Computed values

| Crystal | Symmetry | System | experiment | Functional | Remark | Result |
|---|---|---|---|---|---|---|
| SmMnSbO | P4/nmm | - | - | DFT (r2SCAN) | 4f levels left out | calculated band gap 0.6 eV |
| triclinic Ag$_3$CrBr$_2$F$_6$ | No. 2 | - | - | r2SCAN+U | - | field gradient Vzz (Cr) -6.01 ×10²¹ V/m²; field gradient's asymmetry (Cr) 0.27; quadrupole coupling size (Cr) 21.8 MHz; highest NQR line (Cr) 11.0 MHz; field gradient Vzz (Br) 24.4 ×10²¹ V/m²; field gradient's asymmetry (Br) 0.36 |
| cubic calcium orthogermanate (Ca$_2$GeO$_4$) | No. 227 | - | Ca2GeO4 (α): density 3.62 g/cm³ | DFT (r2SCAN) | - | density 3.98 g/cm³; energy above competing phases 150 meV/atom; cohesive energy 5.43 eV/atom |
| kesterite CZTS | - | Al at the Zn position (Al$_\text{Zn}$) | - | DD-RSH-CAM | further charges may be stable | transition level above valence band (+1/0) 1.72 eV; transition level below conduction band (+1/0) 0.02 eV |
| rhombohedral La$_2$FeSi | No. 160 | - | - | r2SCAN + SOC | - | magnetic anisotropy constant -0.31 MJ/m³; magnetic anisotropy energy -0.22 meV per magnetic atom |
| triclinic SiAsS | No. 2 | - | - | MACE-MPA-0+D3(BJ) (machine-learned potential) | without LO-TO splitting | top optical phonon 450 cm-1 |
| tetragonal Ag$_2$ZnSiTe$_4$ | No. 82 | - | - | DFT (r2SCAN) | - | density 5.69 g/cm³; energy above competing phases -7 meV/atom; cohesive energy 2.85 eV/atom |
| TmLuS2Br2 | Pmm2 | - | - | r2SCAN+rVV10 | 4f levels left out | energy above hull 0.0 meV/atom; density 5.67 g/cm³ |
| monoclinic Y$_2$CoIr$_2$Au | No. 12 | - | - | hybrid DFT (HSE06) | - | density of states within about 0.2 eV of the Fermi level 0.427 states/eV per atom; spin polarisation near the Fermi level -15.15 %; largest spin moment on one atom 2.078 μB |
| monoclinic CaAg$_2$Au$_8$ | No. 12 | - | - | DFT (r2SCAN) | - | energy of formation -0.2 eV/atom |
| tetragonal AgBSe$_2$ | No. 122 | - | - | DFT (r2SCAN) | signs depend on the cell's orientation | electrons' part of the Pockels coefficient (r41) -1.61 pm/V; electrons' part of the Pockels coefficient (r63) -1.46 pm/V |
| tetragonal ScZr$_2$Cu | No. 99 | - | - | DFT (r2SCAN) | - | electrons per atom (filled shells, Sc 3d) 1.9; band centre from the Fermi level (filled shells, Sc 3d) -1.38 eV; electrons per atom (filled shells, Zr 4d) 3.2; band centre from the Fermi level (filled shells, Zr 4d) -1.41 eV; electrons per atom (filled shells, Cu 3d) 9.7; band centre from the Fermi level (filled shells, Cu 3d) -3.37 eV |
| orthorhombic Ba$_2$GaTeS$_5$ | No. 36 | - | - | r2SCAN+rVV10 | - | plasma frequency 2.00 eV; rms Fermi velocity 8.72 ×10⁵ m/s; resistivity times mean free path 107 ×10⁻¹⁶ Ω m²; lowest plasma frequency 0.01 eV; highest plasma frequency 3.46 eV; resistivity times mean free path along best axis 35.7 ×10⁻¹⁶ Ω m² |
| rhombohedral PdPt$_2$Sn$_4$ | No. 166 | - | - | DFT (r2SCAN) | - | superconducting gap 0.028 meV; London penetration depth 38 nm; coherence length 5500 nm; Sommerfeld coefficient with phonon enhancement 7.1 mJ/(K² mol of formula units); states of both spins at Fermi level 0.31 per eV per atom; plasma energy 6.2 eV |
| rhombohedral Ca$_2$Cu$_3$Sn | No. 166 | same cell size and shape as Ca$_2$Pt$_3$Sn | - | vdW-DF3-opt1 | - | density of states within about 0.2 eV of the Fermi level 0.442 states/eV per atom |
| trigonal Nb$_5$TaC$_3$N$_3$ | No. 156 | - | - | DFT-PBEsol | - | lowest optical phonon at the zone centre (negative if imaginary) 70.81 cm⁻¹; resistivity from phonons at 300 K (in the basal plane) 24.15 μΩ cm; resistivity from phonons at 300 K (along c) 19.76 μΩ cm; electron-phonon coupling constant λ 0.531; electrons' mean free path at 300 K 5.405 nm |